crystal & space group & system & method & remark & result \\
\hline
Cs2AgInAs2 & Pmma & - & r2SCAN+rVV10 & - & E$_{f}$ -0.45 eV per atom \\
AlBNP & P3m1, No. 156 & - & PBEsol & - & mean atomic volume 11.4 Å3/atom \\
LaLu$_{5}$Ru$_{2}$Rh$_{2}$ & Cm, No. 8 & - & r²SCAN & - & ρ 10.37 g/cm3; formation energy ΔE$_{cp}$ relative to the most competing phases 101 meV per atom; atomisation energy per atom 5.46 eV per atom; total DOS at the Fermi energy 0.45 per eV per atom \\
SnSe & - & free-standing 2D crystal & r²SCAN & - & electron affinity (EA) 3.25 eV \\
antifluorite Na$_{2}$O & - & under 5 GPa pressure & PBE+D3(BJ) & doubtful & hole eff. mass (directional harmonic avg.) 5.474 m_0 \\
Na$_{6}$UMg$_{2}$P & Pmmn, No. 59 & - & r²SCAN & - & mean atomic volume 33.0 Å3/atom \\
RbMnCl$_{4}$ & R$\bar{3}$, No. 148 & - & PBE & - & ρ 2.62 g/cm3; formation energy ΔE$_{cp}$ relative to the most competing phases 13 meV per atom; atomisation energy per atom 3.11 eV per atom \\
Cs$_{2}$Po & P4/nmm, No. 129 & - & HSE06 & - & calculated minimum direct band gap 2.00 eV \\
ScRu2Si2 & Pbcm & - & PBEsol & - & mean atomic volume 14.4 Å3/atom \\
Ca$_{2}$CoNiGe$_{4}$ & P2$_{1}$/m, No. 11 & - & r²SCAN & - & ρ 5.58 g/cm3; formation energy ΔE$_{cp}$ relative to the most competing phases 19 meV per atom; atomisation energy per atom 4.13 eV per atom; total DOS at the Fermi energy 0.47 per eV per atom \\
BeP$_{2}$O$_{6}$ & I$\bar{4}$2m, No. 121 & - & r²SCAN & - & ρ 2.00 g/cm3; formation energy ΔE$_{cp}$ relative to the most competing phases 13 meV per atom; atomisation energy per atom 5.56 eV per atom \\
BaMg2Si2 & I4/mmm & - & r²SCAN & - & shear modulus 45 GPa; Young modulus 106 GPa \\